Calculated properties

HSE06 + SOC run on C14H18CdO12S2 [P-1], holes (remark: The holes are so heavy that they may hop rather than move in bands, which the calculation assumes) finished: Seebeck coefficient α for a doping density of 1e+18/cm³ at 900 K = 759 μV/K, Seebeck coefficient α for a doping density of 1e+19/cm³ at 900 K = 560 μV/K, Seebeck coefficient α for a doping density of 1e+20/cm³ at 900 K = 361 μV/K, Seebeck coefficient α for a doping density of 1e+21/cm³ at 900 K = 158 μV/K
r2SCAN + SOC run on SrZr2F10 [C2/c], free carriers (electrons) finished: Seebeck coefficient α for a doping density of 1e+18/cm³ at 900 K = -776 μV/K, Seebeck coefficient α for a doping density of 1e+19/cm³ at 900 K = -577 μV/K, Seebeck coefficient α for a doping density of 1e+20/cm³ at 900 K = -379 μV/K, Seebeck coefficient α for a doping density of 1e+21/cm³ at 900 K = -181 μV/K
r2SCAN + SOC run on Cu2ZnSiTe3S [Cm], free carriers (electrons) (remark: The undoped crystal's own electrons and holes change the coefficient by 10 μV/K or more up to 10¹⁸ per cm³ at 600 K and up to 10¹⁹ at 900 K, and the second set's often at heavier doping and lower temperature too. Those values hang on the gap, and on giving electrons and holes the same relaxation time. r2SCAN usually makes a gap too narrow. HSE06 gives these bands a gap of 1.02 eV) finished: Seebeck coefficient α for a doping density of 1e+18/cm³ at 900 K = -187 μV/K, Seebeck coefficient α for a doping density of 1e+19/cm³ at 900 K = -299 μV/K, Seebeck coefficient α for a doping density of 1e+20/cm³ at 900 K = -164 μV/K
r2SCAN + SOC run on Ba3Hf2Se7 [I4/mmm], free carriers (electrons) (remark: The undoped crystal's own electrons and holes change the coefficient by 10 μV/K or more up to 10¹⁸ per cm³ at 600 K and up to 10¹⁹ at 900 K, and the second set's often at heavier doping and lower temperature too. Those values hang on the gap, and on giving electrons and holes the same relaxation time. r2SCAN usually makes a gap too narrow. HSE06 gives these bands a gap of 0.94 eV) finished: Seebeck coefficient α for a doping density of 1e+18/cm³ at 900 K = -331 μV/K, Seebeck coefficient α for a doping density of 1e+19/cm³ at 900 K = -326 μV/K, Seebeck coefficient α for a doping density of 1e+20/cm³ at 900 K = -154 μV/K
HSE06 + SOC run on Sc2OSe2 [C2/m], free carriers (electrons) finished: Seebeck coefficient α for a doping density of 1e+18/cm³ at 900 K = -671 μV/K, Seebeck coefficient α for a doping density of 1e+19/cm³ at 900 K = -472 μV/K, Seebeck coefficient α for a doping density of 1e+20/cm³ at 900 K = -277 μV/K, Seebeck coefficient α for a doping density of 1e+21/cm³ at 900 K = -100 μV/K
r2SCAN + SOC run on SrZnPF [P4/nmm], holes (remark: The undoped crystal's own electrons and holes change the coefficient by 10 μV/K or more up to 10¹⁸ per cm³ at 900 K, and the second set's often at heavier doping and lower temperature too. Those values hang on the gap, and on giving electrons and holes the same relaxation time. r2SCAN usually makes a gap too narrow. HSE06 gives these bands a gap of 1.69 eV) finished: Seebeck coefficient α for a doping density of 1e+18/cm³ at 900 K = 702 μV/K, Seebeck coefficient α for a doping density of 1e+19/cm³ at 900 K = 522 μV/K, Seebeck coefficient α for a doping density of 1e+20/cm³ at 900 K = 323 μV/K, Seebeck coefficient α for a doping density of 1e+21/cm³ at 900 K = 125 μV/K
r2SCAN + SOC run on BaSnTeO6 [P-31c], holes (remark: The holes are so heavy that they may hop rather than move in bands, which the calculation assumes) finished: Seebeck coefficient α for a doping density of 1e+18/cm³ at 900 K = 872 μV/K, Seebeck coefficient α for a doping density of 1e+19/cm³ at 900 K = 673 μV/K, Seebeck coefficient α for a doping density of 1e+20/cm³ at 900 K = 475 μV/K, Seebeck coefficient α for a doping density of 1e+21/cm³ at 900 K = 276 μV/K
HSE06 + SOC run on BaGe6N8 [Imm2], holes finished: Seebeck coefficient α for a doping density of 1e+18/cm³ at 900 K = 788 μV/K, Seebeck coefficient α for a doping density of 1e+19/cm³ at 900 K = 590 μV/K, Seebeck coefficient α for a doping density of 1e+20/cm³ at 900 K = 392 μV/K, Seebeck coefficient α for a doping density of 1e+21/cm³ at 900 K = 196 μV/K